DFT results

## YFeIn4 (space group Cmcm)
r2SCAN meta-GGA results
average net Bader charge per Y atom: 1.59 e
average net Bader charge per Fe atom: -0.38 e
average net Bader charge per In atom: -0.30 e

## MgZnAl (space group Pnma)
r2SCAN meta-GGA results
average net Bader charge per Mg atom: 1.55 e
average net Bader charge per Zn atom: -2.10 e
average net Bader charge per Al atom: 0.56 e

## Sc2Ni3Pt3 (space group Pmmm)
r2SCAN meta-GGA results
average net Bader charge per Sc atom: 1.63 e
average net Bader charge per Ni atom: -0.12 e
average net Bader charge per Pt atom: -0.97 e

## YFe(AsO4)2 (space group I-4m2)
r2SCAN+U results
average net Bader charge per Y atom: 2.31 e
average net Bader charge per Fe atom: 2.05 e
average net Bader charge per As atom: 2.83 e
average net Bader charge per O atom: -1.25 e